| compound | space group | system | method | remark | result | measured |
|---|---|---|---|---|---|---|
| ordered Zr0.5Ti0.5Ir | Cmcm, no. 63 | - | DFT (r2SCAN) | - | distance to the convex hull 0.0 meV/atom; cohesive energy of the solid 7.15 eV per atom; density of states at the Fermi level 0.39 per eV per atom; bare linear specific-heat coefficient γb 1.84 mJ/(mol K²); ρ 13.04 g/cm³; formation energy with SOC -0.992 eV per atom | - |
| Tl2MnF5·H2O | Cmcm | - | r2SCAN+U+rVV10 | - | heat capacity at constant volume (50 K) 76 J/(mol K); heat capacity at constant volume (100 K) 129 J/(mol K); heat capacity at constant volume (200 K) 185 J/(mol K); heat capacity at constant volume (298 K) 211 J/(mol K); heat capacity at constant volume (600 K) 241 J/(mol K); heat capacity at constant volume (1000 K) 253 J/(mol K) | - |
| AgBr2 | C2/m, no. 12 | - | r2SCAN+rVV10 | - | distance to the convex hull 8 meV/atom; cohesive energy of the solid 2.35 eV per atom; density of states at the Fermi level 0.67 per eV per atom; bare linear specific-heat coefficient γb 4.74 mJ/(mol K²); ρ 5.44 g/cm³ | - |
| Zr2MoGe2 | P4/mbm, no. 127 | +1% (100) biaxial strain | PBEsol+DMFT | - | Sommerfeld coefficient 3.625 mJ/(mol K²) | - |
| NiAsO4 | I41md, no. 109 | - | r2SCAN+U | - | lattice vibrational entropy at 50 K 2.4 J/(mol K); lattice vibrational entropy at 100 K 14.4 J/(mol K); lattice vibrational entropy at 200 K 51.0 J/(mol K); lattice vibrational entropy at 298 K 87.6 J/(mol K); lattice vibrational entropy at 600 K 173.4 J/(mol K); lattice vibrational entropy at 1000 K 244.8 J/(mol K) | - |
| FeCoB2 | P21/m, no. 11 | - | DFT (r2SCAN) | - | distance to the convex hull 39 meV/atom; density of states at the Fermi level 0.46 per eV per atom; bare linear specific-heat coefficient γb 4.28 mJ/(mol K²); ρ 7.24 g/cm³ | - |
| Sc6SnAs2Se3 | C2/m, no. 12 | - | DFT (r2SCAN) | - | distance to the convex hull 37 meV/atom; cohesive energy of the solid 4.97 eV per atom; density of states at the Fermi level 0.37 per eV per atom; bare linear specific-heat coefficient γb 10.6 mJ/(mol K²); ρ 5.02 g/cm³; formation energy with SOC -1.572 eV per atom | - |
| VPd2Pt | I4/mmm, no. 139 | - | DFT (r2SCAN) | - | distance to the convex hull 30 meV/atom; cohesive energy of the solid 5.00 eV per atom; density of states at the Fermi level 0.73 per eV per atom; bare linear specific-heat coefficient γb 6.92 mJ/(mol K²); ρ 13.07 g/cm³; formation energy with SOC -0.354 eV per atom | - |
| CeRhSn | P-62m, no. 189 | - | DFT (r2SCAN) | - | distance to the convex hull 0.0 meV/atom; cohesive energy of the solid 5.15 eV per atom; density of states at the Fermi level 1.43 per eV per atom; bare linear specific-heat coefficient γb 10.11 mJ/(mol K²); ρ 9.13 g/cm³; formation energy with SOC -0.931 eV per atom | Sommerfeld coefficient = 200.1 mJ/(mol K²) (ZrNiAl type, low-temperature saturation value of C/T, non-Fermi-liquid regime) |
| amorphous 50.3SnO2–42.8ZnO–7In2O3 (mol%) | - | - | r2SCAN+rVV10 | a learned potential made the glass | vibrational entropy at 300 K 2.57 k_B per atom; zero-point energy per atom 63.8 meV/atom | - |
| Sr5Ir3O12 | P-62m, no. 189 | - | DFT (r2SCAN) | - | lattice vibrational entropy at 50 K 30 J/(mol K); lattice vibrational entropy at 100 K 112 J/(mol K); lattice vibrational entropy at 200 K 284 J/(mol K); lattice vibrational entropy at 298 K 428 J/(mol K); lattice vibrational entropy at 600 K 736 J/(mol K); lattice vibrational entropy at 1000 K 982 J/(mol K) | - |
| ScHfPt4Al2 | P-6m2, no. 187 | - | DFT (r2SCAN) | - | distance to the convex hull 10 meV/atom; cohesive energy of the solid 6.27 eV per atom; density of states at the Fermi level 0.55 per eV per atom; bare linear specific-heat coefficient γb 10.32 mJ/(mol K²); ρ 12.95 g/cm³; formation energy with SOC -1.223 eV per atom | - |
| La2Zn4Ga3Sn | P-4m2, no. 115 | - | DFT (r2SCAN) | - | distance to the convex hull 21 meV/atom; cohesive energy of the solid 3.10 eV per atom; density of states at the Fermi level 0.31 per eV per atom; bare linear specific-heat coefficient γb 7.2 mJ/(mol K²); ρ 7.06 g/cm³; formation energy with SOC -0.546 eV per atom | - |
| CaRh2GaSn | P4/nmm, no. 129 | - | DFT (r2SCAN) | - | distance to the convex hull 29 meV/atom; cohesive energy of the solid 4.53 eV per atom; density of states at the Fermi level 0.47 per eV per atom; bare linear specific-heat coefficient γb 5.55 mJ/(mol K²); ρ 7.31 g/cm³; formation energy with SOC -0.710 eV per atom | - |
| TiMo8 | C2/m, no. 12 | (100) face, 12.0 Å thick | PBEsol+DMFT | - | Sommerfeld coefficient 15.300 mJ/(mol K²) | - |
| Zr3BN5 | Pnma, no. 62 | - | PET-MAD, harmonic, on a structure that the potential relaxed and DFT didn't | - | ω_upper/ω_lower of the lowest phonon gap (MLIP, 1 if none) 1.3; EZP (ML potential) 82.5 meV/atom; vibrational contribution to the entropy at T = 298 K (ML potential) 151.2 J/(mol K) | - |